Computed values

Crystal; Symmetry; Theory; Remark; Calculated energy band gap [eV]
Cs2SnSb2; Ibam; hybrid DFT (HSE06); -; 1.21
HgCdAsBr; P2/m; hybrid DFT (HSE06); -; 1.68
TiPN3; P21; DFT (r2SCAN); -; 1.88
NdMo2SiN; Cmcm; DFT (PBE); 4f levels left out; 0.00